When Mg2Hg3Se3Te2 (R3m, #160) (+1.5% (0001) biaxial strain) is calculated with PET-OMAD-S+D3(BJ) (machine-learned potential), the lowest optical phonon at the zone centre (negative if imaginary) is 12.95 cm⁻¹. When amorphous 50.3MgO-19.8Al2O3-29.9SiO2 (mol%) is calculated with DFT-HSE06 (remark: a learned potential made the glass), the calculated gap with tail states is 5.028 eV. When beta-silver metavanadate (C2/m, #12) is calculated with r2SCAN shifted to the HSE06 gap, the refractive index at 589 nm (along b) is 2.35, the refractive index at 589 nm (at 18° from c) is 2.37 and the refractive index at 589 nm (at 14° from a) is 2.56. We ran DFT-r2SCAN on Sc5SnGe2 (I4/mcm) and found that its electrons per atom (filled shells, Sc 3d) is 1.8, its band centre from the Fermi level (filled shells, Sc 3d) is -1.67 eV, its electrons per atom (filled shells, Sn 5s) is 1.4, its band centre from the Fermi level (filled shells, Sn 5s) is -7.84 eV, its electrons per atom (filled shells, Sn 5p) is 3.5 and its band centre from the Fermi level (filled shells, Sn 5p) is -2.42 eV. When Mg3Zn2In (Cmmm, #65) is calculated with DFT-r2SCAN, the mean Bader basin volume (Mg) is 6.9 Å³, the mean Bader basin volume (Zn) is 30.0 Å³ and the mean Bader basin volume (In) is 34.9 Å³. When Na2AgNbS4 (I-42m, #121) is calculated with DFT-r2SCAN, the electron density of states mass is 1.8 m_e, the effective density of conduction states at 300 K is 6.2e+19 per cm³, the distance to the next conduction band is 0.14 eV, the hole mass is 0.94 m_e, the hole density of states mass is 5.6 m_e and the effective density of valence states at 300 K is 3.3e+20 per cm³. We ran r2SCAN+rVV10 on Y8As3PSe3 (R-3m, #166) and found that its permittivity at 633 nm (ε1) is 1.2 and its permittivity at 633 nm (ε2) is 3.6. We ran r2SCAN+rVV10 on NdCuS2 (011) (P21/c, #14) and found that its surface energy is 0.78 J/m². We ran DFT-r2SCAN on barium titanium germanate (P4bm, #100) (remark: signs depend on the cell's orientation) and found that its ions' part of the Pockels coefficient (r51) is 4.80 pm/V, its ions' part of the Pockels coefficient (r13) is 1.63 pm/V and its ions' part of the Pockels coefficient (r33) is -0.25 pm/V. We ran r2SCAN with HSE06 band edges on As-site C in monoclinic zinc diarsenide (4e site (0.07, 0.74, 0.89)) and found that its transition level above valence band (0/-1) is 0.07 eV and its transition level below conduction band (0/-1) is 0.84 eV. When CdScRhPt (F-43m, #216) is calculated with OFR2, the formation energy is -0.74 eV per atom. When BiV3O9 (C2221, #20) is calculated with DFT-r2SCAN, the hole mass (along a) is 2.0 m_e, the hole mass (along b) is 2.6 m_e and the hole mass (along c) is 32 m_e.